Task: estimate the PBEsol+DMFT result for Co5Nb (P-62m).
Answer: electronic specific heat coefficient 45.588 mJ/(mol K²)

Task: estimate the r²SCAN result for Pt5Pd5Cr2 (C2/m).
Answer: ΔE_hull 22 meV atom⁻¹, E_coh 4.85 eV atom⁻¹, total DOS at the Fermi energy 1.23 per eV per atom, Sommerfeld parameter γ from the bare DOS at E_F 34.8 mJ/(mol K²), mass per unit volume 15.04 g/cm^3 and spin-orbit-corrected formation energy per atom -0.191 eV atom⁻¹

Q: What does r²SCAN give for Rh13Mn3 (Amm2)?
A: The ΔE_hull is 22 meV atom⁻¹, the E_coh is 5.18 eV atom⁻¹, the total DOS at the Fermi energy is 1.19 per eV per atom, the Sommerfeld parameter γ from the bare DOS at E_F is 44.8 mJ/(mol K²) and the mass per unit volume is 11.36 g/cm^3.

Task: estimate the r²SCAN result for Ag3PtCa4 (P4/mmm).
Answer: ΔE_hull 35 meV atom⁻¹, E_coh 3.28 eV atom⁻¹, total DOS at the Fermi energy 0.60 per eV per atom, Sommerfeld parameter γ from the bare DOS at E_F 11.28 mJ/(mol K²), mass per unit volume 5.91 g/cm^3 and spin-orbit-corrected formation energy per atom -0.439 eV atom⁻¹

Task: estimate the r²SCAN result for Ni3Co3S8 (R-3m).
Answer: ΔE_hull 41 meV atom⁻¹, E_coh 4.19 eV atom⁻¹, total DOS at the Fermi energy 0.38 per eV per atom, Sommerfeld parameter γ from the bare DOS at E_F 12.3 mJ/(mol K²) and mass per unit volume 4.76 g/cm^3

Task: estimate the r²SCAN result for IrRhFe (I4mm).
Answer: ΔE_hull 84 meV atom⁻¹, E_coh 5.82 eV atom⁻¹, total DOS at the Fermi energy 0.96 per eV per atom, Sommerfeld parameter γ from the bare DOS at E_F 6.75 mJ/(mol K²), mass per unit volume 14.5 g/cm^3 and spin-orbit-corrected formation energy per atom -0.086 eV atom⁻¹

Task: estimate the a learned potential, harmonic, at constant volume, on a structure that the potential relaxed and DFT didn't result for CrTiNbO6 (P3).
Answer: harmonic heat capacity at 298 K by a learned potential 162.9 J/(mol K)

Q: What does r²SCAN give for Mg5Ga2 (pentamagnesium digallide) (C2/c)?
A: The ΔE_hull is 31 meV atom⁻¹, the E_coh is 2.14 eV atom⁻¹, the total DOS at the Fermi energy is 0.28 per eV per atom, the Sommerfeld parameter γ from the bare DOS at E_F is 4.69 mJ/(mol K²) and the mass per unit volume is 2.95 g/cm^3.

Task: estimate the r²SCAN result for Cu2YSi2 (I4/mmm).
Answer: vibrational entropy at 50 K 9.0 J/(mol K), vibrational entropy at 100 K 39.0 J/(mol K), vibrational entropy at 200 K 97.0 J/(mol K), vibrational entropy at 298 K 139.5 J/(mol K), vibrational entropy at 600 K 221.5 J/(mol K) and vibrational entropy at 1000 K 284.0 J/(mol K)

Q: What does PBEsol+DMFT give for IrPtPd4Au2 (I4/mmm)?
A: The electronic specific heat coefficient is 15.960 mJ/(mol K²).

Q: What does r²SCAN give for PdCo2V (R-3m)?
A: The ΔE_hull is 85 meV atom⁻¹, the E_coh is 4.63 eV atom⁻¹, the total DOS at the Fermi energy is 0.58 per eV per atom, the Sommerfeld parameter γ from the bare DOS at E_F is 5.44 mJ/(mol K²) and the mass per unit volume is 9.28 g/cm^3.

Q: What does harmonic phonons (r2SCAN+U, with PBEsol+U's Born charges) give for pyrochlore V2Lu2O7?
A: The r2SCAN+U top-to-bottom frequency ratio of the first phonon gap (1 if gapless) is 1.09, the E_ZPE (r²SCAN+U) is 61.8 meV atom⁻¹, the r2SCAN+U vibrational entropy S_vib at 298 K is 245 J/(mol K) and the harmonic isochoric heat capacity at 298 K from r2SCAN with a Hubbard U correction is 216 J/(mol K).

Q: What does r²SCAN give for CdAg2GeS4 (Pna21)?
A: The vibrational entropy at 50 K is 59.2 J/(mol K), the vibrational entropy at 100 K is 124.8 J/(mol K), the vibrational entropy at 200 K is 225.6 J/(mol K), the vibrational entropy at 298 K is 296.0 J/(mol K), the vibrational entropy at 600 K is 428.8 J/(mol K) and the vibrational entropy at 1000 K is 529.6 J/(mol K).

Task: estimate the r²SCAN result for Sc8SiTe4Se3 (R-3m).
Answer: ΔE_hull 21 meV atom⁻¹, E_coh 4.82 eV atom⁻¹, total DOS at the Fermi energy 0.51 per eV per atom, Sommerfeld parameter γ from the bare DOS at E_F 19.2 mJ/(mol K²), mass per unit volume 5.14 g/cm^3 and spin-orbit-corrected formation energy per atom -1.465 eV atom⁻¹

Q: What does PBEsol+DMFT give for Ag5CuTi4 (Amm2)?
A: The electronic specific heat coefficient is 54.76 mJ/(mol K²).

Task: estimate the r²SCAN result for CoGa3 alloyed with Zn at 4 of 8 Co positions (remark: it fails the test of stability).
Answer: volumetric change from elements to compound -5.39 %, formation enthalpy ΔH_f -0.0070 eV/atom and energy relative to competing phases 0.0903 eV/atom

Task: estimate the r²SCAN result for Ru12Zr2Si7 (P-6).
Answer: ΔE_hull 70 meV atom⁻¹, E_coh 6.28 eV atom⁻¹, total DOS at the Fermi energy 0.77 per eV per atom, Sommerfeld parameter γ from the bare DOS at E_F 38.2 mJ/(mol K²) and mass per unit volume 8.80 g/cm^3

Q: What does r²SCAN give for RuFeMnV (F-43m)?
A: The ΔE_hull is 111 meV atom⁻¹, the E_coh is 4.82 eV atom⁻¹, the total DOS at the Fermi energy is 0.93 per eV per atom, the Sommerfeld parameter γ from the bare DOS at E_F is 8.76 mJ/(mol K²) and the mass per unit volume is 8.47 g/cm^3.

Task: estimate the r2SCAN+rVV10 result for InAlS2 (C2/m).
Answer: ΔE_hull 61 meV atom⁻¹, E_coh 4.08 eV atom⁻¹, total DOS at the Fermi energy 0.02 per eV per atom, Sommerfeld parameter γ from the bare DOS at E_F 0.20 mJ/(mol K²) and mass per unit volume 3.44 g/cm^3

Task: estimate the r²SCAN result for IrRhSrGe2 (I-4m2).
Answer: ΔE_hull 0.0 meV atom⁻¹, E_coh 5.22 eV atom⁻¹, total DOS at the Fermi energy 0.24 per eV per atom, Sommerfeld parameter γ from the bare DOS at E_F 2.80 mJ/(mol K²), mass per unit volume 9.20 g/cm^3 and spin-orbit-corrected formation energy per atom -0.782 eV atom⁻¹

Task: estimate the r²SCAN result for Y2Cr4Co3C3 (C2/c).
Answer: ΔE_hull 136 meV atom⁻¹, E_coh 5.02 eV atom⁻¹, total DOS at the Fermi energy 0.53 per eV per atom, Sommerfeld parameter γ from the bare DOS at E_F 15.1 mJ/(mol K²) and mass per unit volume 6.54 g/cm^3

Q: What does r²SCAN give for Hg6AgF12 (R-3)?
A: The ΔE_hull is 49 meV atom⁻¹, the E_coh is 2.34 eV atom⁻¹, the total DOS at the Fermi energy is 0.07 per eV per atom, the Sommerfeld parameter γ from the bare DOS at E_F is 3.2 mJ/(mol K²), the mass per unit volume is 8.48 g/cm^3 and the spin-orbit-corrected formation energy per atom is -1.470 eV atom⁻¹.

Q: What does GGA-PBEsol give for WTa (Cmme)?
A: The lowest zone-centre optic mode frequency (negative when imaginary) is 92.36 1/cm, the direction-averaged CLTE at 300 K is 5.224 ppm/K, the Grüneisen coefficient at a temperature of 300 K is 1.680, the isobaric heat capacity C_p at T = 300 K is 49.02 J/(mol K) and the entropy at 298.15 K is 70.08 J/(mol K).

Q: What does PBEsol+DMFT give for NbSiSe (P4/nmm)?
A: The electronic specific heat coefficient is 3.303 mJ/(mol K²).

Task: estimate the r²SCAN result for Cr3Ta4 (P6/mmm).
Answer: ΔE_hull 71 meV atom⁻¹, E_coh 5.98 eV atom⁻¹, total DOS at the Fermi energy 0.71 per eV per atom, Sommerfeld parameter γ from the bare DOS at E_F 11.69 mJ/(mol K²), mass per unit volume 13.51 g/cm^3 and spin-orbit-corrected formation energy per atom 0.060 eV atom⁻¹

Q: What does r²SCAN give for Y3La12Ca (P4/mmm)?
A: The E_coh is 3.86 eV atom⁻¹, the total DOS at the Fermi energy is 0.68 per eV per atom, the Sommerfeld parameter γ from the bare DOS at E_F is 25.6 mJ/(mol K²) and the mass per unit volume is 5.35 g/cm^3.

Task: estimate the r²SCAN result for AgPd3Mg (C2/c).
Answer: ΔE_hull 28 meV atom⁻¹, E_coh 3.74 eV atom⁻¹, total DOS at the Fermi energy 0.32 per eV per atom, Sommerfeld parameter γ from the bare DOS at E_F 3.80 mJ/(mol K²) and mass per unit volume 9.59 g/cm^3

Q: What does r²SCAN give for AlGaSe3 (R32)?
A: The lowest zone-centre optic mode frequency (negative when imaginary) is 72.46 1/cm, the direction-averaged CLTE at 300 K is 11.98 ppm/K, the Grüneisen coefficient at a temperature of 300 K is 1.543, the isobaric heat capacity C_p at T = 300 K is 119.10 J/(mol K) and the entropy at 298.15 K is 166.30 J/(mol K).

Task: estimate the r²SCAN result for Co4TbB (P6/mmm).
Answer: total DOS at the Fermi energy 0.55 per eV per atom, Sommerfeld parameter γ from the bare DOS at E_F 7.80 mJ/(mol K²), mass per unit volume 9.13 g/cm^3 and M_tot (excl. 4f) 4.44 μB per formula unit

Task: estimate the r²SCAN result for Pt7Cu3 (C2/m).
Answer: ΔE_hull 19 meV atom⁻¹, E_coh 5.28 eV atom⁻¹, total DOS at the Fermi energy 0.73 per eV per atom, Sommerfeld parameter γ from the bare DOS at E_F 17.3 mJ/(mol K²), mass per unit volume 18.12 g/cm^3 and spin-orbit-corrected formation energy per atom -0.119 eV atom⁻¹

Task: estimate the r2SCAN+rVV10 result for amorphous 68.2HfO2-9.1Al2O3-18.2ZrO2-4.5Ta2O5 (mol%) (remark: a learned potential made the glass).
Answer: vibrational contribution to the entropy at 300 K 2.30 k_B per atom and ZPVE 71.3 meV atom⁻¹

Task: estimate the r²SCAN result for AuCu2Pt9 (P4/mmm).
Answer: ΔE_hull 25 meV atom⁻¹, E_coh 5.27 eV atom⁻¹, total DOS at the Fermi energy 0.77 per eV per atom, Sommerfeld parameter γ from the bare DOS at E_F 21.7 mJ/(mol K²), mass per unit volume 19.35 g/cm^3 and spin-orbit-corrected formation energy per atom -0.065 eV atom⁻¹